Calculated properties

When Ac4O4Br3Cl (space group No. 107) is calculated with DFT-r2SCAN, the unit cell volume is 553.2 Å³ and the number of formula units Z is 2.

When V4O9(OH) (space group Aem2) is calculated with r2SCAN+U, the unit cell volume (60 atoms) is 738.0 Å³.

When YZnInTe3 (space group No. 11) is calculated with r2SCAN+rVV10, the unit cell volume (12 atoms) is 386.6 Å³.

When VHg (space group No. 11) is calculated with DFT-r2SCAN, the unit cell volume (Z = 2) is 71.84 Å³.